Simulation summary

[r²SCAN] cubic Rh2GaSe4 [Fd-3m, cubic]: distance to the convex hull = 48 meV/atom, cohesive energy per atom = 3.94 eV atom⁻¹, electronic density of states at the Fermi level N(E_F) = 0.18 per eV per atom, Sommerfeld parameter γ from the bare DOS at E_F = 3.01 mJ/(mol K²), density ρ = 6.60 g/cc